1. La3SbSe3 (R3c), pair: Sb Se: a learned potential lowest two-atom swap energy from a machine-learned potential (MLIP-relaxed cells, no DFT relaxation) 0.04 eV, lowest alternative site-ordering energy with the crystal as zero, by MLIP on cells optimised with the MLIP and not DFT (smallest cells, or any cell when clearly below zero) -3 meV per atom
2. cobalt(II) chloride, two-dimensional (2D) nanosheet: LDA+U highest spin magnetic moment among all atomic sites 2.642 Bohr magnetons
3. magnesium sulphide, (001) thin film, approximately 10 Å thick, with Ca on the outermost Mg sites: HSE06@PBE calculated E_g 3.90 eV
4. rubidium potassium lead oxide (RbKPb2O3) (R32): r2SCAN meta-GGA mass per unit volume 5.90 g/cc, energy above the convex hull of competing phases 27 meV per atom, cohesion energy 3.63 eV per atom
5. Li2PbSiS4 (I-42m): r2SCAN meta-GGA high-frequency dielectric constant ε_∞ (r2SCAN) 6.48
6. lithium thallium yttrium fluoride (LiTl2YF6) (Fm-3m): HSE06 hybrid DFT (remark: without LO-TO splitting) maximum zone-center phonon frequency (no LO-TO splitting) 469 1/cm
7. potassium sulphate (P6_3mc): r2SCAN meta-GGA formation energy from the elements -2.01 eV per atom; vs experiment: K2SO4 (Pnma): formation enthalpy -1431 kJ/mol (298 K)
8. yttrium manganese iron oxide (Y2MnFeO6) (P2_1/c): r2SCAN+U formation energy from the elements -2.94 eV per atom
9. LaIrGa intermetallic (I4_1md): r2SCAN meta-GGA total magnetic moment per atom 0.00 Bohr magnetons per atom
10. Nb2BiH2Te (R3m): DFT (PBE) V/N 19.0 Å3/atom
11. AlB2-type tantalum diboride, applied [1-100]–[0001] shear of +5.4%: DFT (PBEsol) lowest zone-center optical phonon frequency (negative if imaginary) 380.0 1/cm, electron-phonon coupling constant λ 0.939, conduction-electron mean free path at 300 K 6.226 nm
12. Rb2HgF6 (I4/mmm): r2SCAN meta-GGA largest site-resolved magnetic moment 0.57 Bohr magnetons, magnetisation μ_0M 0.00 T, energy of the lowest non-ferromagnetic order relative to the ferromagnetic state -26.2 meV per magnetic atom